When rhombohedral Au₃Mg₃Ge [R3̄m] is calculated with mBEEF, the unit-cell volume (hexagonal axes, Z = 3) is 394.9 Å³.
When monoclinic NbSb₂ [C2/m] is calculated with PBEsol, the conventional cell volume (Z = 4) is 265.9 Å³.